Calculated properties

LiOH·H₂O (space group C2/m, monoclinic)
functional: optB86b-vdW
density: 1.53 g/cm³
energy above competing phases: -23 meV/atom
expt.: density 1510 kg/m³, or 1.51 g/cm³ (monoclinic, 298 K)

Ba₂LaNbO₆ (space group C2/m, monoclinic)
functional: r²SCAN
density: 6.18 g/cm³
cohesive energy: 6.44 eV/atom

KNa2AgO2 (space group Pnnm)
functional: r²SCAN
density: 3.47 g/cm³
energy above competing phases: 0 meV/atom
cohesive energy: 3.05 eV/atom

TaO₂I (space group Cm, monoclinic)
functional: r²SCAN+rVV10
density: 7.10 g/cm³
energy above competing phases: 48 meV/atom
cohesive energy: 6.20 eV/atom

Rb₂B₂S₃O₁₃ (space group C2, monoclinic)
functional: r²SCAN
density: 2.98 g/cm³
cohesive energy: 4.85 eV/atom

TiTa₃ (space group Cmmm, orthorhombic)
functional: GGA-PBEsol
density: 14.11 g/cm³
mean distance to the nearest neighbour: 2.817 Å
lattice constant a: 3.279 Å
lattice constant b: 4.595 Å
lattice constant c: 9.231 Å
mean distance from the Ta site to its 8 nearest neighbours: 2.829 Å

ThPdSn (space group P6₃mc, hexagonal)
functional: r²SCAN
density: 9.98 g/cm³
energy above competing phases: 44 meV/atom
cohesive energy: 5.34 eV/atom

AlGaP₂ (space group R3m, rhombohedral)
functional: GGA-PBEsol
density: 3.250 g/cm³
mean distance to the nearest neighbour: 2.360 Å
lattice constant a: 3.856 Å
lattice constant c: 18.89 Å
mean distance from the Al site to its 4 nearest neighbours: 2.361 Å

Li₅Fe₂O₇ (space group P1̄, triclinic)
functional: r²SCAN+U
density: 3.68 g/cm³
energy above competing phases: 7 meV/atom

Mo₄O₁₁ (space group Pc, monoclinic)
functional: r²SCAN+U
density: 4.03 g/cm³

BaZnGe (space group P4/nmm, tetragonal)
functional: r²SCAN
density: 5.76 g/cm³
cohesive energy: 3.01 eV/atom
states at Fermi level: 0.12 per eV per atom

CoBrCl (space group Pmn2₁, orthorhombic)
functional: r²SCAN+U
density: 4.31 g/cm³
energy above competing phases: 69 meV/atom

TlSnSbSe₃ (space group P1̄, triclinic)
functional: r²SCAN+rVV10
density: 6.83 g/cm³
energy above competing phases: 10 meV/atom
cohesive energy: 3.20 eV/atom

zinc-blende BeO
functional: r²SCAN
density: 3.04 g/cm³
energy above competing phases: 7 meV/atom
cohesive energy: 6.29 eV/atom
expt.: BeO (P63mc): cohesive energy 281 kcal/mol; BeO (α, P63mc): density 3.01 g/cm³

Na₃MgNbO₅ (space group P1, triclinic)
functional: r²SCAN
density: 3.76 g/cm³
energy above competing phases: 95 meV/atom
cohesive energy: 5.01 eV/atom

ScPd2Ag (space group Fm-3m)
functional: GGA-PBE
density: 8.89 g/cm³
energy above competing phases: 38 meV/atom
cohesive energy: 4.13 eV/atom
states at Fermi level: 0.59 per eV per atom